First-principles data

| compound | space group | case | measured | functional | remark | result |
|---|---|---|---|---|---|---|
| Ba2Ag4GaSn3 | P-4m2 | - | - | r2SCAN | - | Ba 5p PDOS per atom integrated over occupied states 6.0; band center ε_5p − EF of occupied Ba states -13.58 eV; Ag 4d PDOS per atom integrated over occupied states 9.8; band center ε_4d − EF of occupied Ag states -4.99 eV; Ga 4s PDOS per atom integrated over occupied states 1.6; band center ε_4s − EF of occupied Ga states -5.65 eV |
| rock-salt magnesium monosulfide | Fm3̄m, No. 225 | zinc dopant on a magnesium site | - | r2SCAN with HSE06 band edges | - | (+1/0) defect level above the top of the valence band 0.16 eV; (+1/0) defect level below the bottom of the conduction band 3.65 eV |
| cubic tantalum(IV) carbide | - | -0.8% (110) biaxial strain | unstrained TaC (NaCl type, Fm-3m): resistivity 30 μΩ cm | r2SCAN | doubtful | resistivity ρ at 300 K 18.5 μΩ cm |
| Cu₂GeTe₂Se | Imm2, No. 44 | - | - | r2SCAN+rVV10 | - | N_3d(EF) of Cu in states/(eV·Cu atom) 0.15; N_4s(EF) of Ge in states/(eV·Ge atom) 0.048; N_4p(EF) of Ge in states/(eV·Ge atom) 0.095; N_5s(EF) of Te in states/(eV·Te atom) 0.005; N_5p(EF) of Te in states/(eV·Te atom) 0.26; N_4p(EF) of Se in states/(eV·Se atom) 0.15 |
| BiIrS | P2₁3, No. 198 | nitrogen dopant on a sulfur site, under the most favorable growth conditions for the defect | - | r2SCAN with HSE06 band edges | - | E_form at the VBM (q = +1) 3.20 eV; E_form at the VBM (q = 0) 3.77 eV; E_form at the VBM (q = -1) 4.35 eV |
| LiScS₂ | R3̄m, No. 166 | for T = 300 K | - | r2SCAN | - | phonon thermal conductivity 5.4 W/m·K; phonon thermal conductivity of the isotopically pure crystal 5.4 W/m·K; phonon thermal conductivity for a grain size of 100 nm 4.4 W/m·K; lattice thermal diffusivity 2.6 mm²/s; ρc_v 2.08 MJ/(m³ K); heat-capacity-weighted phonon–phonon linewidth in per cent of frequency 5.4 |
| Hg3ZnTe4 | R3m | (11-20) surface, 4.5 Å film | - | HISS | doubtful: it includes the strain energy of another functional's geometry | specific surface energy 0.14 J/m2 |
| glassy B₀.₅₂Si₀.₂₂Al₀.₁₆Zn₀.₁O₁.₅₆ | - | - | - | r2SCAN+rVV10 | a learned potential made the glass | mass density (ρ) 2.433 g/cc; Young modulus 50.841 GPa; mean cationic coordination number ⟨CN⟩ 3.584; bond length averaged over all bonds 1.590 Å; formation energy per atom -2.636 eV per atom |
| Mo₃Al₂ | P4/mbm, No. 127 | - | - | PET-MAD-S 1.6 (machine-learned potential) | - | enthalpy of formation 0.01 eV per atom |
| CoRhSn₄ | I4/mcm, No. 140 | - | - | r2SCAN | - | plasma frequency 2.72 eV; r.m.s. Fermi speed 3.65 ×10⁵ m/s; ρ0 × λ 29.4 ×10⁻¹⁶ Ω m²; lowest Drude plasma frequency 2.60 eV; maximum plasma energy ħω_p 2.78 eV; resistivity × MFP along the best axis 27.1 ×10⁻¹⁶ Ω m² |
| Ba₂InAl₄Ge₃ | P4̄m2, No. 115 | - | - | r2SCAN | - | N_5d(EF) of Ba in states/(eV·Ba atom) 0.37; N_5s(EF) of In in states/(eV·In atom) 0.086; N_5p(EF) of In in states/(eV·In atom) 0.25; N_3p(EF) of Al in states/(eV·Al atom) 0.27; N_4s(EF) of Ge in states/(eV·Ge atom) 0.068; N_4p(EF) of Ge in states/(eV·Ge atom) 0.17 |
| zircon (ZrSiO₄) | - | complex of a phosphorus dopant on a silicon site and a missing oxygen atom | - | r2SCAN | - | binding energy Eb for P_{Si}• + V_{O}•• -> (P_{Si}-V_{O})••• (isolated defects minus complex) -0.85 eV; binding energy Eb for P_{Si}• + V_{O}× -> (P_{Si}-V_{O})• (isolated defects minus complex) 1.07 eV; binding energy Eb for P_{Si}• + V_{O}′ -> (P_{Si}-V_{O})× (isolated defects minus complex) 1.57 eV; binding energy Eb for P_{Si}′ + V_{O}× -> (P_{Si}-V_{O})′ (isolated defects minus complex) 1.31 eV; binding energy Eb for P_{Si}′ + V_{O}′′ -> (P_{Si}-V_{O})′′′ (isolated defects minus complex) 1.90 eV |
| Pt₂ZnAl | P4/mmm, No. 123 | - | - | r2SCAN | - | principal EFG component Vzz at the Zn site -2.14 ×10²¹ V/m²; Zn quadrupolar asymmetry parameter ηQ 0.00; Zn quadrupolar coupling constant CQ (absolute value) 6.32 MHz; position of the highest-frequency peak in the zinc NQR spectrum 1.90 MHz; principal EFG component Vzz at the Al site -0.80 ×10²¹ V/m²; Al quadrupolar asymmetry parameter ηQ 0.00 |
| MnVSb₂O₈ | Cmmm, No. 65 | - | - | PBEsol | - | incompressibility 191 GPa |
| KSrSmBr6 | P-31c | - | - | r2SCAN+rVV10 | - | conduction-band effective mass parallel to the ab plane 2.9 m_e; effective mass of electrons along the crystallographic c axis 14 m_e |
| Y4MnOSe6 | P63mc | - | - | r2SCAN | - | √⟨u²⟩ per Cartesian component for Y at 0 K 0.045 Å; √⟨u²⟩ per Cartesian component for Mn at 0 K 0.051 Å; √⟨u²⟩ per Cartesian component for O at 0 K 0.056 Å; √⟨u²⟩ per Cartesian component for Se at 0 K 0.044 Å |
| glassy Ge₀.₃₃Sb₀.₁₇Te₀.₂₂S₀.₂₈ | - | - | - | r2SCAN with HSE06's shift | a learned potential made the glass | refractive index at 1550 nm 3.993 |
| Ta4VO5(AsO4)5 | P4/n | - | - | HSE06 | - | computed electronic band gap 3.56 eV |
| AgMg2InTe4 | I-42m | - | - | r2SCAN + SOC | - | σ/τ (undoped, 900 K) 0.00058 ×10¹⁸ per Ω m s |
| LuIrSi3 | I4mm | - | - | SevenNet-0 (machine-learned potential) | - | atomic volume 16.9 Å³/atom |
| MgTaIr₂ | Pmmm, No. 47 | - | - | PBEsol | - | incompressibility 206 GPa |
| CaLa₃Y₂Se₆ | C2/m, No. 12 | - | - | r2SCAN+rVV10 | - | wavelength at the reflectance minimum 420 nm; reflectance at the local minimum of the reflection spectrum 7 % |
| ordered Ti₀.₅Zr₀.₅S₀.₅Se₁.₅ | Pm, No. 6 | - | - | HSE06+D3(BJ) | - | computed electronic band gap 0.61 eV |
| CaSb₄O₄(SO₄)₂(OH)₂·2H₂O | C2/c, No. 15 | - | - | r2SCAN+rVV10 | - | average QTAIM atomic volume of Ca 11.5 Å^3; average QTAIM atomic volume of Sb 19.2 Å^3; average QTAIM atomic volume of H 1.6 Å^3; average QTAIM atomic volume of S 3.6 Å^3; average QTAIM atomic volume of O 14.8 Å^3 |